First-principles data

Task: estimate the DFT (r2SCAN) result for the (010) face of monoclinic BiCuO2 (space group C2/m) (outermost layer BiCuO2, subsurface BiCuO2).
Answer: vertical relaxation of surface bismuth (negative towards the centre of the slab) -0.13 Å

Q: What does DFT (r2SCAN) give for the (100) face of orthorhombic Sr3In4Pb (space group Cmcm) (outermost layer Sr3In4Pb, subsurface Sr3In4Pb)?
A: The vertical relaxation of surface indium (negative towards the centre of the slab) is 0.11 Å, the vertical relaxation of surface strontium (negative towards the centre of the slab) is 0.01 Å and the vertical relaxation of surface lead (negative towards the centre of the slab) is -0.09 Å.

Task: estimate the r2SCAN+rVV10 result for the (010) face of monoclinic Ba3Pd2Sb4 (space group C2/m) (outermost layer Ba3Pd2Sb4, subsurface Ba3Pd2Sb4).
Answer: vertical relaxation of surface palladium (negative towards the centre of the slab) -0.44 Å

Q: What does DFT (r2SCAN) give for the (010) face of orthorhombic Y2Ru4IrB4 (space group Fmmm) (outermost layer half a layer of Y2Ir, subsurface 2 B)?
A: The vertical relaxation of surface yttrium (negative towards the centre of the slab) is -0.30 Å and the vertical relaxation of surface iridium (negative towards the centre of the slab) is 0.01 Å.

Q: What does r2SCAN+U+rVV10 give for the (100) face of monoclinic W6PCl17 (space group C2) (outermost layer Cl, subsurface 3 Cl)?
A: The vertical relaxation of surface chlorine (negative towards the centre of the slab) is -0.01 Å.

Task: estimate the DFT (r2SCAN) result for the (101) face of tetragonal Mn3Co4Al (space group I4/mmm) (outermost layer half a layer of Al, subsurface Co).
Answer: vertical relaxation of surface aluminum (negative towards the centre of the slab) -0.09 Å

Q: What does DFT (r2SCAN) give for the (11-1) face of monoclinic ZnRhF5 (space group C2/c) (outermost layer half a layer of Rh, subsurface F)?
A: The vertical relaxation of surface rhodium (negative towards the centre of the slab) is -1.04 Å.

Task: estimate the DFT (r2SCAN) result for the (10-11) face of rhombohedral Ca3GeN3 (space group R-3) (outermost layer Ca, subsurface N).
Answer: vertical relaxation of surface calcium (negative towards the centre of the slab) -0.15 Å

Q: What does DFT (r2SCAN) give for the (210) face of cubic AlF3 (space group Pm-3m) (outermost layer half a layer of AlF2, subsurface F)?
A: The vertical relaxation of surface aluminum (negative towards the centre of the slab) is -0.83 Å.

Q: What does r2SCAN+rVV10 give for the (0001) face of rhombohedral Sn3IrS8 (space group R-3m) (outermost layer S, subsurface 3 S)?
A: The vertical relaxation of surface sulfur (negative towards the centre of the slab) is -0.01 Å.

Q: What does DFT (r2SCAN) give for the (11-20) surface of MoO3 (space group R3c) (ending in half a plane of O over half a plane of O and O)?
A: The vertical relaxation of surface oxygen (negative towards the centre of the slab) is 0.12 Å.

Task: estimate the DFT (r2SCAN) result for the (010) face of orthorhombic Sr2LaTa3O11 (space group Immm) (outermost layer half a layer of O, subsurface half a layer of O and Sr2LaTa3O3).
Answer: vertical relaxation of surface oxygen (negative towards the centre of the slab) -0.46 Å

Task: estimate the DFT (r2SCAN) result for the (0001) face of trigonal Ca2PtZn6 (space group P-3m1) (outermost layer 3 Zn, subsurface Ca).
Answer: vertical relaxation of surface zinc (negative towards the centre of the slab) 0.09 Å

Q: What does DFT (r2SCAN) give for the (10-11) face of rhombohedral In2(CN2)3 (space group R-3c) (outermost layer CN2, subsurface InN)?
A: The vertical relaxation of surface carbon (negative towards the centre of the slab) is 0.01 Å.

Task: estimate the DFT (r2SCAN) result for the (103) face of tetragonal LaIr2Ga2 (space group I4/mmm) (outermost layer Ir, subsurface Ga).
Answer: vertical relaxation of surface iridium (negative towards the centre of the slab) -0.40 Å

Q: What does DFT (r2SCAN) give for the (110) face of tetragonal Nb5Ge3 (outermost layer half a layer of Ge, subsurface 2 Nb)?
A: The vertical relaxation of surface germanium (negative towards the centre of the slab) is -0.09 Å.

Task: estimate the DFT (r2SCAN) result for the (100) surface of Lu2Ge2O7 (space group P41212) (ending in O over O, O and LuGeO).
Answer: vertical relaxation of surface oxygen (negative towards the centre of the slab) 0.01 Å

Task: estimate the r2SCAN+rVV10 result for the (110) face of anti-Ruddlesden–Popper Ca4Bi2O (outermost layer half a layer of Ca, subsurface Ca2Bi2O).
Answer: vertical relaxation of surface calcium (negative towards the centre of the slab) -0.27 Å

Q: What does r2SCAN+rVV10 give for the (110) face of tetragonal LiBa2N (space group P42/nmc) (outermost layer LiBa, subsurface N)?
A: The vertical relaxation of surface barium (negative towards the centre of the slab) is 0.07 Å and the vertical relaxation of surface lithium (negative towards the centre of the slab) is -0.12 Å.

Q: What does DFT (r2SCAN) give for the (101) face of tetragonal ThGeSe (space group I4/mmm) (outermost layer half a layer of Ge, subsurface Se)?
A: The vertical relaxation of surface germanium (negative towards the centre of the slab) is -0.10 Å.

Q: What does DFT (r2SCAN) give for the (10-10) face of hexagonal Ni6Si2B (space group P-62m) (outermost layer Ni, subsurface Si)?
A: The vertical relaxation of surface nickel (negative towards the centre of the slab) is -0.13 Å.

Task: estimate the DFT (r2SCAN) result for the (100) face of argutite (GeO2) (outermost layer O, subsurface Ge).
Answer: vertical relaxation of surface oxygen (negative towards the centre of the slab) 0.11 Å

Task: estimate the DFT (r2SCAN) result for the (114) surface of Sr3Au4Sn4 (space group Immm) (ending in Au over Au and Sn).
Answer: vertical relaxation of surface gold (negative towards the centre of the slab) -0.51 Å

Q: What does r2SCAN+rVV10 give for the (001) face of orthorhombic K2OsCOBr5 (space group Pnma) (outermost layer O, subsurface Br, C, Br, Br and 2 K)?
A: The vertical relaxation of surface oxygen (negative towards the centre of the slab) is 0.09 Å.